DFT results

r2SCAN gives Ca₂In₃Y₂ (space group R3̄m) a plasma frequency of 2.51 eV, a rms Fermi velocity of 3.17 ×10⁵ m/s, a resistivity times mean free path of 27.8 ×10⁻¹⁶ Ω m², a lowest plasma frequency of 2.38 eV, a highest plasma frequency of 2.56 eV and a resistivity times mean free path along best axis of 26.2 ×10⁻¹⁶ Ω m². r2SCAN gives CTeY₄ (space group C2/c) a plasma frequency of 1.81 eV, a rms Fermi velocity of 2.31 ×10⁵ m/s, a resistivity times mean free path of 36.7 ×10⁻¹⁶ Ω m², a lowest plasma frequency of 1.33 eV, a highest plasma frequency of 2.15 eV and a resistivity times mean free path along best axis of 26.1 ×10⁻¹⁶ Ω m². r2SCAN gives Au₄CuGe₃Sr₂ (space group P4̄m2) a plasma frequency of 4.50 eV, a rms Fermi velocity of 6.81 ×10⁵ m/s, a resistivity times mean free path of 17.6 ×10⁻¹⁶ Ω m², a lowest plasma frequency of 3.63 eV, a highest plasma frequency of 4.87 eV and a resistivity times mean free path along best axis of 14.7 ×10⁻¹⁶ Ω m². r2SCAN+rVV10 predicts that Hg2AsF6 (space group C2/m) has a plasma frequency of 3.45 eV, a rms Fermi velocity of 12.7 ×10⁵ m/s, a resistivity times mean free path of 52.4 ×10⁻¹⁶ Ω m², a lowest plasma frequency of 0.21 eV, a highest plasma frequency of 5.96 eV and a resistivity times mean free path along best axis of 17.5 ×10⁻¹⁶ Ω m². r2SCAN gives Ca₂NiRhSn₄ (space group Amm2) a plasma frequency of 4.33 eV, a rms Fermi velocity of 6.48 ×10⁵ m/s, a resistivity times mean free path of 17.6 ×10⁻¹⁶ Ω m², a lowest plasma frequency of 3.83 eV, a highest plasma frequency of 4.70 eV and a resistivity times mean free path along best axis of 14.3 ×10⁻¹⁶ Ω m². r2SCAN predicts that GaLa (space group P2₁2₁2₁) has a plasma frequency of 1.36 eV, a rms Fermi velocity of 1.72 ×10⁵ m/s, a resistivity times mean free path of 49.6 ×10⁻¹⁶ Ω m², a lowest plasma frequency of 0.99 eV, a highest plasma frequency of 1.64 eV and a resistivity times mean free path along best axis of 37.8 ×10⁻¹⁶ Ω m². r2SCAN gives AlSn₂Sr₂ (space group Ibam) a plasma frequency of 2.52 eV, a rms Fermi velocity of 3.74 ×10⁵ m/s, a resistivity times mean free path of 30.7 ×10⁻¹⁶ Ω m², a lowest plasma frequency of 1.37 eV, a highest plasma frequency of 3.44 eV and a resistivity times mean free path along best axis of 16.9 ×10⁻¹⁶ Ω m². r2SCAN gives MgRuSi₄ (space group I4/mcm) a plasma frequency of 3.29 eV, a rms Fermi velocity of 7.30 ×10⁵ m/s, a resistivity times mean free path of 35.2 ×10⁻¹⁶ Ω m², a lowest plasma frequency of 1.50 eV, a highest plasma frequency of 5.29 eV and a resistivity times mean free path along best axis of 14.8 ×10⁻¹⁶ Ω m². r2SCAN predicts that Hg₃Li (space group P6₃/mmc) has a plasma frequency of 6.53 eV, a rms Fermi velocity of 11.2 ×10⁵ m/s, a resistivity times mean free path of 13.5 ×10⁻¹⁶ Ω m², a lowest plasma frequency of 5.93 eV, a highest plasma frequency of 7.58 eV and a resistivity times mean free path along best axis of 10.4 ×10⁻¹⁶ Ω m². r2SCAN predicts that BaO₄Pd₂ (space group I4₁/a) has a plasma frequency of 1.78 eV, a rms Fermi velocity of 1.96 ×10⁵ m/s, a resistivity times mean free path of 32.4 ×10⁻¹⁶ Ω m², a lowest plasma frequency of 1.73 eV, a highest plasma frequency of 1.80 eV and a resistivity times mean free path along best axis of 32.1 ×10⁻¹⁶ Ω m². r2SCAN gives Ag₅GaSn (space group C2/c) a plasma frequency of 5.72 eV, a rms Fermi velocity of 9.06 ×10⁵ m/s, a resistivity times mean free path of 14.7 ×10⁻¹⁶ Ω m², a lowest plasma frequency of 4.91 eV, a highest plasma frequency of 6.41 eV and a resistivity times mean free path along best axis of 12.5 ×10⁻¹⁶ Ω m². r2SCAN predicts that Al₆Mg₂Pt (space group P3̄m1) has a plasma frequency of 5.31 eV, a rms Fermi velocity of 7.50 ×10⁵ m/s, a resistivity times mean free path of 14.0 ×10⁻¹⁶ Ω m², a lowest plasma frequency of 4.42 eV, a highest plasma frequency of 5.71 eV and a resistivity times mean free path along best axis of 12.4 ×10⁻¹⁶ Ω m².